First-principles data

crystal  space group  theory  result
tetragonal ordered Hf₃In₀.₅Al₀.₅  P4/mmm  r2SCAN  C11 172 GPa; C12 81.0 GPa; C13 81.0 GPa; C33 171 GPa; C44 86.9 GPa; C66 89.2 GPa
B2 YCd  Pm-3m  r2SCAN  C11 84.1 GPa; C12 50.4 GPa; C44 47.3 GPa
orthorhombic triuranium octoxide  Cmcm  r²SCAN+U  C11 260 GPa; C12 151 GPa; C13 -0.6 GPa; C22 386 GPa; C23 28.1 GPa; C33 418 GPa
Cs2Zr(BO3)2  R-3m  r²SCAN+rVV10  C11 216 GPa; C12 67.6 GPa; C13 32.0 GPa; C33 37.7 GPa; C44 23.8 GPa; C14 -7.3 GPa
monoclinic IrBa₆O₂  C2/c  r²SCAN+rVV10  C46 -1.0 GPa
orthorhombic VNaF₃  Pnma  r²SCAN+U  C11 134 GPa; C12 42.5 GPa; C13 67.8 GPa; C22 124 GPa; C23 39.1 GPa; C33 102 GPa
huntite-type dysprosium aluminum borate  -  r2SCAN  C11 420 GPa; C12 214 GPa; C13 100 GPa; C33 278 GPa; C44 75.7 GPa; C14 26.0 GPa
triclinic nickel hydrazinium sulfate  P-1  r²SCAN+U+rVV10  C24 -3.7 GPa; C25 1.5 GPa; C26 13.9 GPa; C34 -1.0 GPa; C35 2.8 GPa; C36 -1.7 GPa